Calculated properties

| compound | space group | method | remark | result |
|---|---|---|---|---|
| Cd₂ZrF₈ | I4̄2m | r2SCAN0 | - | net moment per formula unit 0.00 μB |
| CrNi₅Ir₆ | C2/m | r²SCAN | - | net magnetic moment 0.56 μB/formula unit |
| KMg₂PS | P3m1 | r²SCAN | - | total spin moment 0.00 μB/formula unit |
| NbV₄In | F4̄3m | r²SCAN | - | total spin moment 0.00 μB per formula unit |
| LiMnP | Pnma | HSE | - | magnetic moment 0.00 μB per formula unit |
| In₁₈RuMoReO₃₆ | P3 | r²SCAN | the magnetic order is undecided | total spin moment per formula unit 3.00 μB |
| Sc₂TaC₂Br | R3̄m | r²SCAN | - | total magnetic moment 0.00 μB per formula unit |
| NaLaFeTaO₆ | F4̄3m | GGA-PBEsol | another spin order may be lower | total spin moment 1.0 μB per formula unit |
| Ru2Co8Ni | C2/m | HSE | another spin order may be lower | total spin moment 19.21 μB per formula unit |
| KTmS2 | R-3m | r2SCAN+rVV10 | 4f moments left out | magnetic moment 0.00 μB/formula unit |
| K₂Cr₉O₁₉ | C2/m | PBE+U | another spin order may be lower | magnetic moment per formula unit 18.0 μB |
| RePt₂Au₂ | P3̄m1 | r²SCAN | - | total magnetic moment per formula unit 0.00 μB |
| lithium chromium pyrophosphate | P2₁ | r2SCAN+U | the magnetic order is undecided | total magnetic moment per formula unit 3.00 Bohr magnetons |
| Co₅Pt₆ | Immm | r2SCAN+rVV10 | another spin order may be lower | net moment 12.72 μB/formula unit |
| TaPd24Cu2Zn10Al11 | P-3m1 | r²SCAN | - | total magnetic moment 0.00 μB/formula unit |
| La₂GeS | R3̄m | r2SCAN+rVV10 | - | magnetic moment per formula unit 0.00 μB |
| Ba₂Cd₃P | P3̄m1 | r²SCAN | - | total moment μ_tot 0.00 μB per formula unit |
| Re₇B₃ | P6₃mc | r²SCAN | - | total spin moment 0.00 μB/formula unit |
| LiGdO₂ | Pnma | r²SCAN | - | total spin moment 0.00 μB/formula unit |
| Ag₂InGaO₄ | P3̄m1 | HSE | - | net magnetic moment 0.00 μB per formula unit |
| Hf₃Ge₂SiTe₃ | Pmmn | r2SCAN+rVV10 | - | total magnetic moment per formula unit 0.00 μB |
| BaZn₂S₃ | P4̄m2 | r²SCAN | - | total magnetic moment 0.00 μB/formula unit |
| TbRhO₃ | P2₁/m | r2SCAN+rVV10 | 4f moments left out | magnetic moment 0.00 μB per formula unit |
| Co₂AgAl₄ | R3m | r²SCAN | another spin order may be lower | net magnetic moment 2.28 μB per formula unit |